At the LDA level, a neutral Cd-site vacancy in trigonal Mg2CdZnSe4 (P3m1, No. 156) (32-atom simulation cell, with respect to the elemental phases) (remark: doubtful: it includes the strain energy of another functional's geometry) shows a defect formation enthalpy ΔH_f of 3.42 eV.

At the r²SCAN+U level, a neutral O vacancy in BaLaCuTiO6 (P4/mmm) (O-rich) shows a defect formation enthalpy ΔH_f of -0.04 eV.

According to r²SCAN, a neutral Ni-site vacancy in cubic Ni3Al4 (Ia-3d, No. 230) (Ni-rich growth conditions) has a defect formation enthalpy ΔH_f of 1.78 eV.

According to r²SCAN, a neutral P-site vacancy (site 6 of 7) in orthorhombic InGa2Al4P7 (Imm2, No. 44) (28-atom simulation cell, with respect to the elemental phases) has a defect formation enthalpy ΔH_f of 3.46 eV.